PtCu4Al2 (space group No. 139); DFT (r2SCAN); energy width of the hyperbolic regime 0.00 eV; C* value in CIELAB colour space 16; CIELAB lightness 84; color coordinate a* 5; CIELAB b* 15; minimum ħω_p over polarizations 6.46 eV